First-principles data

compound, space group, functional, result
Zn(IO₃)₂·2H₂O, "P1̄, triclinic", r²SCAN+rVV10, hole mass (at 7° from b) 1.9 m_e; hole mass (at 9° from the normal to the ab plane) 3.3 m_e; hole mass (at 5° from the normal to the bc plane) 20 m_e
GeVTe₆, "C2/m, monoclinic", r²SCAN+rVV10, hole mass (along c) 0.12 m_e; hole mass (along b) 0.25 m_e; hole mass (normal to the bc plane) 4.9 m_e
CuGa₃As₂Te₂, "P4̄m2, tetragonal", r²SCAN+rVV10, hole mass (in the ab plane) 0.31 m_e; hole mass (along c) 0.63 m_e
Rb₂SrCdP₂, "Pmc2₁, orthorhombic", r²SCAN+rVV10, hole mass (along c) 0.78 m_e; hole mass (along a) 1.0 m_e; hole mass (along b) 37 m_e
Cu₄ZrS₄, "I4̄2m, tetragonal", r²SCAN, hole mass (in the ab plane) 2.4 m_e; hole mass (along c) 3.3 m_e
SnIrTe, P21, r²SCAN, hole mass (at 2° from [10−1]) 0.26 m_e; hole mass (along b) 0.45 m_e; hole mass (at 3° from [101]) 1.2 m_e
K2PtCl6, I4/m, r²SCAN+rVV10, hole mass (in the ab plane) 2.2 m_e; hole mass (along c) 3.9 m_e
Ti3O3N2, Cm, r²SCAN, hole mass (along b) 1.4 m_e; hole mass (at 6° from the normal to the ab plane) 2.0 m_e; hole mass (at 6° from a) 4.2 m_e
CaSi₇N₁₀, "Pc, monoclinic", r²SCAN, hole mass (along b) 2.5 m_e; hole mass (normal to the bc plane) 3.4 m_e; hole mass (along c) 6.0 m_e
Co₃V₂O₈, "Cmc2₁, orthorhombic", r²SCAN+U, hole mass (along a) 1.8 m_e; hole mass (along c) 3.0 m_e; hole mass (along b) 12 m_e
natrotantite (Na₂Ta₄O₁₁), -, r²SCAN, hole mass (in the ab plane) 3.0 m_e; hole mass (along c) 8.6 m_e
Na₃PuV₂Se₆, "C2/m, monoclinic", r²SCAN, hole mass (along b) 2.7 m_e; hole mass (at 14° from the normal to the bc plane) 3.3 m_e; hole mass (at 14° from c) 9.2 m_e
Sr₂SnSe₅, "P2₁2₁2, orthorhombic", r²SCAN+rVV10, hole mass (along b) 3.4 m_e; hole mass (along c) 5.3 m_e; hole mass (along a) 6.5 m_e
GdSiO, "R3̄m, rhombohedral", r²SCAN, hole mass (in the ab plane) 3.2 m_e; hole mass (along c) 0.45 m_e
Sr₃Fe₂O₅, "Immm, orthorhombic", r²SCAN+U, hole mass (along b) 0.70 m_e; hole mass (along c) 7.5 m_e
SiO₂, "I4/mmm, tetragonal", r²SCAN, hole mass (along c) 1.1 m_e
TlClO4, Pnma, r²SCAN, hole mass (along c) 1.6 m_e; hole mass (along a) 1.9 m_e; hole mass (along b) 9.6 m_e
Cs₂KNp₃O₁₂, "R3̄m, rhombohedral", r²SCAN, hole mass (in the ab plane) 4.5 m_e; hole mass (along c) 12 m_e
Rb₂KHoF₆, "P2₁/c, monoclinic", r²SCAN, hole mass (along b) 29 m_e
RbCO₂F, "P2₁/m, monoclinic", r²SCAN, hole mass (along b) 4.7 m_e; hole mass (at 2° from a) 12 m_e
Y₂Br₂F, "C2/m, monoclinic", r²SCAN+rVV10, hole mass (along b) 1.5 m_e; hole mass (along a) 2.8 m_e; hole mass (normal to the ab plane) 12 m_e
Sr₄GaON₃, "Pbca, orthorhombic", r²SCAN, hole mass (along c) 0.67 m_e; hole mass (along a) 0.68 m_e
PdGeTeS2, C2/m, r²SCAN+rVV10, hole mass (at 3° from the normal to the bc plane) 0.43 m_e; hole mass (along b) 1.5 m_e; hole mass (at 3° from c) 2.8 m_e
RbCrIO₆, "C2, monoclinic", r²SCAN, hole mass (along b) 4.8 m_e; hole mass (along a) 12 m_e